First-principles data

Formula, Symmetry, Functional, Computed energy gap of a single layer in vacuum [eV]
ZnIn₂TeS₃, "P2/m, monoclinic", r2SCAN+rVV10, 1.39